CaCl5NaRb2 (Cmcm) / r2SCAN+rVV10 / field gradient Vzz (Rb): 2.85 ×10²¹ V/m² / field gradient's asymmetry (Rb): 0.94 / quadrupole coupling size (Rb): 9.21 MHz / highest NQR line (Rb): 5.23 MHz / field gradient Vzz (Na): 0.39 ×10²¹ V/m² / field gradient's asymmetry (Na): 0.13
Rb2MgPu2S6 (C2/m) / r2SCAN+rVV10 / field gradient Vzz (Rb): -6.14 ×10²¹ V/m² / field gradient's asymmetry (Rb): 0.06 / quadrupole coupling size (Rb): 19.8 MHz / highest NQR line (Rb): 9.92 MHz / field gradient Vzz (Mg): -0.33 ×10²¹ V/m² / field gradient's asymmetry (Mg): 0.55
P3Te2O12 (R-3) / DFT-r2SCAN / field gradient Vzz (P): -3.29 ×10²¹ V/m² / field gradient's asymmetry (P): 0.50
Cd4SSeTe2 (I-42m) / r2SCAN+rVV10 / field gradient Vzz (Cd): -1.64 ×10²¹ V/m² / field gradient's asymmetry (Cd): 0.24 / field gradient Vzz (Te): 8.42 ×10²¹ V/m² / field gradient's asymmetry (Te): 0.00 / field gradient Vzz (Se): -7.26 ×10²¹ V/m² / field gradient's asymmetry (Se): 0.00